DFT results

Crystal  Space group  Case  Functional  Remark  Result
tetragonal Zn$_3$Au$_4$Sc  P4/mmm  -  r2SCAN meta-GGA  metallic, and in good metals electrons carry most of the heat  bulk-to-shear modulus ratio 4.64; longitudinal sound velocity 3.52 km s⁻¹; v$_t$ 1.44 km s⁻¹; Debye-averaged speed of sound 1.63 km s⁻¹; θ$_{Debye}$ 191 K; κ$_L$,min 0.55 W m-1 K-1
DyTiO3Cl  C2/m  at 600 K  r2SCAN meta-GGA  -  κ-weighted median phonon group velocity for transport along the most conductive direction 2.2 km s⁻¹; median τ of heat-carrying phonons along the κ$_{max}$ direction 2.2 ps